[DFT (r2SCAN)] NbMgO3F (space group #12): b-axis electron effective mass = 1.2 m0, electron m* at 23° relative to the c axis = 6.6 m0, electron effective mass at 9° from [101] = 8.3 m0